Computed values

Calculations on trigonal Np1 O8 P2 Rb3 (P3̄m1, No. 164) with r²SCAN+U yield an energy above hull of 3 meV/atom and a density of 4.72 g/cm³. With r²SCAN+U, we obtain for orthorhombic Cu2 O3 Zn1 (Pmmn, No. 59) an energy above hull of 52 meV/atom and a density of 6.54 g/cm³. With r²SCAN, we obtain for hexagonal Al3 C3 Tm1 (P6₃/mmc, No. 194) (remark: 4f levels left out) an energy above hull of 0.0 meV/atom and a density of 5.55 g/cm³. With r²SCAN+U, we obtain for trigonal Cr1 Mo2 O8 Rb1 (P3̄m1, No. 164) an energy above hull of 0.0 meV/atom and a density of 3.67 g/cm³. With r²SCAN+U+rVV10, we obtain for ScCrCl6 (C2) an energy above hull of 9 meV/atom and a density of 2.69 g/cm³. With r²SCAN+rVV10, we obtain for monoclinic Br3 Lu2 N1 (C2/m, No. 12) an energy above hull of 46 meV/atom, a cohesive energy of 5.12 eV/atom and a density of 6.85 g/cm³. Calculations on monoclinic Ca2 O8 Te3 (C2/c, No. 15) with r²SCAN yield an energy above hull of 16 meV/atom, a cohesive energy of 4.48 eV/atom, a density of 4.07 g/cm³ and a formation energy with spin-orbit coupling of -1.877 eV/atom. With r²SCAN, we obtain for triclinic Al2 B28 Be1 (P1, No. 1) an energy above hull of 0.0 meV/atom, a cohesive energy of 6.01 eV/atom and a density of 2.49 g/cm³. Calculations on orthorhombic Ba1 Cu1 Gd1 Te3 (Cmcm, No. 63) with r²SCAN+rVV10 yield an energy above hull of 0.0 meV/atom, a cohesive energy of 4.49 eV/atom, a density of 6.57 g/cm³ and a formation energy with spin-orbit coupling of -1.460 eV/atom. Calculations on hexagonal Al1 La3 Ni1 S7 (P6₃, No. 173) with r²SCAN yield an energy above hull of 0.0 meV/atom, a cohesive energy of 5.35 eV/atom and a density of 4.42 g/cm³. Calculations on rhombohedral Br6 Li2 Pu1 Rb1 (R3, No. 146) with r²SCAN+rVV10 yield an energy above hull of 56 meV/atom, a cohesive energy of 3.50 eV/atom, a density of 4.61 g/cm³ and a formation energy with spin-orbit coupling of -1.823 eV/atom. With r²SCAN, we obtain for hexagonal Ba3 Ca1 O9 Ti1 W1 (P6₃mc, No. 186) an energy above hull of 20 meV/atom, a cohesive energy of 6.26 eV/atom, a density of 6.12 g/cm³ and a formation energy with spin-orbit coupling of -3.161 eV/atom. With r²SCAN+rVV10, we obtain for K2PuS3 (C2/m) an energy above hull of 0.0 meV/atom, a cohesive energy of 4.20 eV/atom, a density of 4.27 g/cm³ and a formation energy with spin-orbit coupling of -1.746 eV/atom. Calculations on orthorhombic B4 O7 V1 (Cmcm, No. 63) with r²SCAN+U yield an energy above hull of 45 meV/atom and a density of 3.68 g/cm³. With r²SCAN, we obtain for Ag2PS3 (P21/c) an energy above hull of 0.0 meV/atom, a cohesive energy of 3.27 eV/atom and a density of 4.42 g/cm³. With r²SCAN+rVV10, we obtain for triclinic C₁₄H₈Cl₅O₃PS (P1̄, No. 2) an energy above hull of 263 meV/atom, a cohesive energy of 4.90 eV/atom and a density of 1.77 g/cm³. With r²SCAN+rVV10, we obtain for monoclinic K1 Se4 Tl1 W1 (P2₁/m, No. 11) an energy above hull of 43 meV/atom, a cohesive energy of 3.89 eV/atom, a density of 5.69 g/cm³ and a formation energy with spin-orbit coupling of -0.654 eV/atom. With r²SCAN, we obtain for monoclinic N4 Sm2 Tb1 Y1 (P2/m, No. 10) (remark: 4f levels left out) an energy above hull of 7 meV/atom and a density of 8.11 g/cm³. Calculations on monoclinic Ba1 O3 S1 (P2₁/m, No. 11) with r²SCAN yield an energy above hull of 86 meV/atom, a cohesive energy of 5.07 eV/atom and a density of 4.41 g/cm³. Experimentally, it has a density of 4.44 g/cm³ (monoclinic, 298 K). Calculations on monoclinic Co1 Cs2 O4 Pd1 (C2/m, No. 12) with r²SCAN+U+rVV10 yield an energy above hull of 93 meV/atom and a density of 4.65 g/cm³. With r²SCAN, we obtain for monoclinic Cu1 O6 Te1 Ti1 (C2/c, No. 15) an energy above hull of 67 meV/atom, a cohesive energy of 4.76 eV/atom, a density of 5.46 g/cm³ and a formation energy with spin-orbit coupling of -1.650 eV/atom. Calculations on tetragonal Br1 I2 Li6 N1 (I4/m, No. 87) with r²SCAN yield an energy above hull of 10 meV/atom, a cohesive energy of 2.90 eV/atom, a density of 3.27 g/cm³ and a formation energy with spin-orbit coupling of -1.085 eV/atom. With r²SCAN+rVV10, we obtain for monoclinic C₃H₆N₈O₃ (P2₁/c, No. 14) an energy above hull of 489 meV/atom, a cohesive energy of 4.24 eV/atom and a density of 1.90 g/cm³. With r²SCAN+rVV10, we obtain for CuSe2Br (P21/c) an energy above hull of 0.0 meV/atom, a cohesive energy of 2.99 eV/atom and a density of 5.00 g/cm³. With r²SCAN+rVV10, we obtain for triclinic C₃₀H₄₀S₂ (P1̄, No. 2) an energy above hull of 72 meV/atom, a cohesive energy of 4.70 eV/atom and a density of 1.27 g/cm³. With r²SCAN+U, we obtain for monoclinic Fe1 Mn4 O8 (C2/m, No. 12) an energy above hull of 92 meV/atom and a density of 4.43 g/cm³. Calculations on trigonal O6 Pt1 Ru2 (P3̄m1, No. 164) with r²SCAN yield an energy above hull of 95 meV/atom, a cohesive energy of 4.85 eV/atom, a density of 8.25 g/cm³ and a formation energy with spin-orbit coupling of -0.933 eV/atom. With r²SCAN, we obtain for trigonal O8 Rb3 Ru2 Tl1 (P3̄m1, No. 164) an energy above hull of 30 meV/atom, a cohesive energy of 4.15 eV/atom, a density of 4.72 g/cm³ and a formation energy with spin-orbit coupling of -1.309 eV/atom. With r²SCAN+rVV10, we obtain for triclinic C₆H₁₃N₃O₉S₂ (P1̄, No. 2) an energy above hull of 120 meV/atom, a cohesive energy of 4.44 eV/atom and a density of 1.79 g/cm³. Calculations on monoclinic Ba2 Be2 Ce1 P4 (C2/m, No. 12) with r²SCAN yield an energy above hull of 44 meV/atom, a cohesive energy of 4.34 eV/atom and a density of 4.45 g/cm³. With r²SCAN, we obtain for rhombohedral F6 Na1 Tc1 (R3̄, No. 148) an energy above hull of 0.0 meV/atom, a cohesive energy of 4.13 eV/atom and a density of 3.29 g/cm³. With r²SCAN+rVV10, we obtain for triclinic Ru1 Te4 W2 (P1, No. 1) an energy above hull of 56 meV/atom, a cohesive energy of 4.96 eV/atom, a density of 9.18 g/cm³ and a formation energy with spin-orbit coupling of -0.149 eV/atom.